Simulation summary

Compound, Symmetry, lab value, Functional, Result
Si2NH7, No. 4, -, r2SCAN+D4, density 1.15 g/cm³; energy above competing phases 66 meV/atom
MnNaRb2O4, No. 11, -, r2SCAN+U, density 3.76 g/cm³
Na2NiF4, P21/c, -, r2SCAN+U, density 3.44 g/cm³
AgCsO, No. 63, "AgCsO (KAgO type, I-4): density = 5.1 g/cm³ (directly measured density)", r2SCAN+rVV10, density 4.92 g/cm³; cohesive energy 3.10 eV/atom
alpha-CrSr2O4, No. 139, -, r2SCAN+U, density 5.29 g/cm³; energy above competing phases -6 meV/atom
NiYbB4, No. 55, -, r²SCAN, density 8.20 g/cm³; energy above competing phases 32 meV/atom; cohesive energy 5.76 eV/atom; states at Fermi level 0.42 per eV per atom
Al2Co2Na2O7, No. 162, -, r²SCAN, density 4.14 g/cm³; energy above competing phases 85 meV/atom; cohesive energy 5.14 eV/atom
Zr3NaN4, No. 221, -, r²SCAN, density 6.17 g/cm³; energy above competing phases 112 meV/atom; cohesive energy 6.24 eV/atom; states at Fermi level 0.13 per eV per atom